Cs3AuGe4 (space group Pmmn); HSE06+SOC; undoped Seebeck coefficient (900 K) 102 μV/K
Ca2Bi2Se5 (space group P-3m1); HSE06+SOC; undoped Seebeck coefficient (a, 600 K) -202 μV/K; undoped Seebeck coefficient (a, 900 K) -162 μV/K; undoped Seebeck coefficient (c, 600 K) -285 μV/K; undoped Seebeck coefficient (c, 900 K) -206 μV/K
Sr4N2S (space group Cmcm); HSE06+SOC; undoped Seebeck coefficient (a, 900 K) -349 μV/K; undoped Seebeck coefficient (b, 900 K) -630 μV/K; undoped Seebeck coefficient (c, 900 K) -751 μV/K
Ca4BiAsO (space group I4mm); HSE06+SOC; undoped Seebeck coefficient (c, 600 K) -409 μV/K; undoped Seebeck coefficient (c, 900 K) -324 μV/K
CuInZrSe2S (space group Cmcm); r²SCAN+SOC (remark: The undoped crystal's own electrons and holes change the coefficient by 10 μV/K or more up to 10¹⁸ per cm³ at 600 K and up to 10¹⁹ at 900 K, and the second set's often at heavier doping and lower temperature too. Those values hang on the gap, and on giving electrons and holes the same relaxation time. r2SCAN usually makes a gap too narrow. HSE06 gives these bands a gap of 0.79 eV); undoped Seebeck coefficient (a, 300 K) -450 μV/K; undoped Seebeck coefficient (a, 600 K) -368 μV/K; undoped Seebeck coefficient (a, 900 K) -268 μV/K; undoped Seebeck coefficient (b, 300 K) 690 μV/K; undoped Seebeck coefficient (b, 600 K) 399 μV/K; undoped Seebeck coefficient (b, 900 K) 289 μV/K
Ag4Bi3InS8 (space group R-3m); r²SCAN+SOC (remark: The undoped crystal's own electrons and holes change the coefficient by 10 μV/K or more up to 10²⁰ per cm³ at 300 K, up to 10²¹ at 600 K and up to 10²¹ at 900 K, and the second set's often at heavier doping and lower temperature too. Those values hang on the overlap, and on giving electrons and holes the same relaxation time. r2SCAN can close a real gap. HSE06 gives these bands a gap of 0.06 eV); undoped Seebeck coefficient (300 K) 41 μV/K; undoped Seebeck coefficient (600 K) 50 μV/K; undoped Seebeck coefficient (900 K) 51 μV/K
InGaAlSb3 (space group Imm2); r²SCAN+SOC (remark: The undoped crystal's own electrons and holes change the coefficient by 10 μV/K or more up to 10¹⁸ per cm³ at 600 K and up to 10¹⁹ at 900 K, and the second set's often at heavier doping and lower temperature too. Those values, of which some even have their sign reversed, hang on the gap, and on giving electrons and holes the same relaxation time. r2SCAN usually makes a gap too narrow. HSE06 gives these bands a gap of 0.72 eV); undoped Seebeck coefficient (300 K) -521 μV/K; undoped Seebeck coefficient (600 K) -278 μV/K; undoped Seebeck coefficient (900 K) -206 μV/K
Zn2SnSiP4 (space group I-4); r²SCAN+SOC; undoped Seebeck coefficient (a, 900 K) 108 μV/K; undoped Seebeck coefficient (c, 900 K) 102 μV/K